- Sn(SO4)2 [P2_1/c], face: (0 1 1): a search for surface states (r2SCAN) calculated total in-gap energy width of surface states 2.10 eV, calculated extension of filled surface states into the gap from the valence band edge 1.72 eV, calculated extension of empty surface states into the gap from the conduction band edge 0.37 eV